Benchmark for wurtzite InN (P63mc)

Electronic dielectric constant: lab: 8.4 | calculated: HSE06 7.2; HSE06+D3 6.94; HSEsol 7.11
Hole mobility at 300 K: lab: 30 cm²/(V s) (wurtzite, 300 K) | calculated: PBEsol on HSE06 bands + SOC 51.69 cm²/(V s)
Entropy at 300 K: lab: 10.4 cal/(mol K) (standard entropy, 298.15 K); 44 J/(mol K) (standard entropy, 298 K) | calculated: PBEsol 45.98 J/(K mol InN); r2SCAN 45.08 J/(K mol InN); PET-OMAD-S (machine-learned potential) 46.9 J/(K mol InN)